1. monoclinic zinc fluoroborate (Zn(BF4)2) (C2/c): r2SCAN+rVV10 stiffness coefficient c46 0.2 GPa
2. Ca2MgMnSe4 (P2/m): DFT-r2SCAN stiffness coefficient c11 108 GPa, stiffness coefficient c12 35.9 GPa, stiffness coefficient c13 35.6 GPa, stiffness coefficient c22 106 GPa, stiffness coefficient c23 37.6 GPa, stiffness coefficient c33 106 GPa
3. Au2SnS3 (Cmc21): r2SCAN+rVV10 stiffness coefficient c44 25.6 GPa, stiffness coefficient c55 7.6 GPa, stiffness coefficient c66 7.5 GPa
4. tetragonal CoNi6Sb (P4/mmm): DFT-r2SCAN stiffness coefficient c11 287 GPa, stiffness coefficient c12 159 GPa, stiffness coefficient c13 151 GPa, stiffness coefficient c33 270 GPa, stiffness coefficient c44 103 GPa, stiffness coefficient c66 113 GPa
5. monoclinic BaSF6 (C2): DFT-r2SCAN (remark: elastically unstable) stiffness coefficient c46 -9.4 GPa
6. triclinic CuV6O15 (P1): r2SCAN+U stiffness coefficient c11 247 GPa, stiffness coefficient c12 42.4 GPa, stiffness coefficient c13 76.2 GPa, stiffness coefficient c22 53.9 GPa, stiffness coefficient c23 31.9 GPa, stiffness coefficient c33 158 GPa
7. hexagonal monostrontium ruthenate (SrRuO3) (P63/mmc): DFT-r2SCAN stiffness coefficient c11 210 GPa, stiffness coefficient c12 92.5 GPa, stiffness coefficient c13 88.1 GPa, stiffness coefficient c33 242 GPa, stiffness coefficient c44 38.5 GPa
8. monoclinic Fe2Rh6Ir (C2/m): DFT-r2SCAN stiffness coefficient c46 -3.1 GPa
9. orthorhombic V4MoRu3 (Pmmm): DFT-r2SCAN stiffness coefficient c44 122 GPa, stiffness coefficient c55 103 GPa, stiffness coefficient c66 97.9 GPa
10. Ca3Mg4Sn4 (Immm): DFT-r2SCAN stiffness coefficient c11 86.2 GPa, stiffness coefficient c12 35.9 GPa, stiffness coefficient c13 16.4 GPa, stiffness coefficient c22 69.2 GPa, stiffness coefficient c23 22.4 GPa, stiffness coefficient c33 99.5 GPa
11. monoclinic ZnFeSi2O6 (C2/c): r2SCAN+U stiffness coefficient c11 135 GPa, stiffness coefficient c12 62.9 GPa, stiffness coefficient c13 63.5 GPa, stiffness coefficient c22 124 GPa, stiffness coefficient c23 83.4 GPa, stiffness coefficient c33 296 GPa
12. FeGe2F6 (C2/c): r2SCAN+U+rVV10 stiffness coefficient c11 44.8 GPa, stiffness coefficient c12 22.1 GPa, stiffness coefficient c13 18.3 GPa, stiffness coefficient c22 55.8 GPa, stiffness coefficient c23 23.1 GPa, stiffness coefficient c33 52.1 GPa